Q: What does r2SCAN, from the elastic constants give for cobalt phosphosulfide (CoPS) [Pmn21, no. 31]?
A: The polycrystalline longitudinal sound velocity is 8.08 km s⁻¹, the S-wave velocity V_S of the polycrystalline aggregate is 5.03 km s⁻¹ and the θ_D from the elastic constants C_ij is 689 K.

Q: What does r2SCAN give for Tb2TiN2S2 [I4/mmm, no. 139]?
A: The formation enthalpy is -2.08 eV/atom.